DFT results

compound	symmetry	method	result
ferroelectric LiNbO3	R3c	DFT (r2SCAN)	shortest Nb–O bond length 1.88 Å; shortest Li–O bond length 2.05 Å
Cu2YDyO2Se2	P4mm	DFT (r2SCAN)	shortest Dy–O bond length 2.23 Å; shortest Y–O bond length 2.23 Å; shortest Cu–Se bond length 2.50 Å
NiYBN	P4/nmm	DFT (r2SCAN)	shortest B–N bond length 1.46 Å; shortest Ni–B bond length 2.12 Å; shortest Y–N bond length 2.36 Å
Ta2MnZnO8	C2	r²SCAN+U	shortest Ta–O bond length 1.79 Å; shortest Mn–O bond length 1.85 Å; shortest Zn–O bond length 1.99 Å
C13H15NO4Zn	P-1	r²SCAN+rVV10	shortest H–O bond length 1.01 Å; shortest H–C bond length 1.08 Å; shortest C–O bond length 1.25 Å; shortest N–C bond length 1.33 Å; nearest-neighbour C–C distance 1.37 Å; shortest Zn–O bond length 1.96 Å
Sn2BiLiSe4	P2/m	r²SCAN+rVV10	shortest Li–Se bond length 2.80 Å; shortest Sn–Se bond length 2.91 Å; shortest Bi–Se bond length 2.92 Å
titanium nitride	R3m	DFT (r2SCAN)	shortest Ti–N bond length 2.05 Å
In3ZnSr3	C2/m	DFT (r2SCAN)	shortest Zn–In bond length 2.76 Å; nearest-neighbour In–In distance 2.97 Å; shortest Sr–In bond length 3.39 Å
PaK4O5	P-1	DFT (r2SCAN)	shortest Pa–O bond length 2.09 Å; shortest K–O bond length 2.61 Å
SnU3Rb3Se8	R-3m	r²SCAN+rVV10	shortest U–Se bond length 2.86 Å; shortest Sn–Se bond length 3.00 Å; shortest Rb–Se bond length 3.41 Å
Zn3Pd4Mg2	C2/m	DFT (r2SCAN)	nearest-neighbour Zn–Zn distance 2.54 Å; shortest Pd–Zn bond length 2.62 Å; shortest Mg–Pd bond length 2.65 Å
CuNiFe2N	P4/mmm	DFT (r2SCAN)	shortest Ni–N bond length 1.88 Å; shortest Fe–N bond length 1.89 Å; shortest Fe–Cu bond length 2.66 Å